Computed values

RbKNaTaSe$_4$ in I$\bar{4}$, tetragonal was studied in MACE-MPA-0 (machine-learned potential) (remark: doubtful: the cell and its end members may not have kept one structure), where its energy of mixing from RbNa2TaSe4 and RbK2TaSe4 in the I-42m structure equals -5.483 meV/atom.